NiAg3 [#139]
functional: EAM (force field)
unit cell volume: 126.8 Å³
number of atoms in the cell: 8

Al3As2Sb [#44]
functional: PET-OMAD-S (machine-learned potential)
unit-cell volume: 297.8 Å³
number of atoms in the cell: 12

MgGe2VO6 [#148]
functional: r²SCAN+U
unit cell volume (hexagonal axes, Z = 6): 594.6 Å³
volume per atom: 9.910 Å³

BaAu [P63/mmc]
functional: hybrid DFT (HSE06)
volume of the unit cell: 335.5 Å³
number of atoms in the cell: 8

Zr2InTe4 [#10]
functional: hybrid DFT (HSE06)
volume of the conventional unit cell (Z = 1): 237.3 Å³

Nb3Te4 [#176]
functional: DFT (PBE)
conventional cell volume (14 atoms): 366.7 Å³

HfZrO4 [#14]
functional: PET-OMat-S (machine-learned potential)
cell volume (12 atoms): 154.6 Å³
volume per atom: 12.89 Å³

MnRh2Ga [#225]
functional: MACE-MPA-0 (machine-learned potential)
volume of the conventional unit cell (Z = 4): 224.1 Å³
volume per atom: 14.00 Å³

SrGeF [#166]
functional: DFT (r2SCAN)
volume of the conventional unit cell (hexagonal axes, Z = 6): 376.0 Å³

CaInO2I [#12]
functional: DFT (PBEsol)
unit cell volume: 404.3 Å³
number of atoms in the cell: 20

CsCl-type LaAg [#221]
functional: rSCAN
cell volume: 55.47 Å³
number of formula units Z: 1

RbLi4Cu3Cl12 [#204]
functional: DFT (r2SCAN)
unit cell volume (Z = 2): 821.2 Å³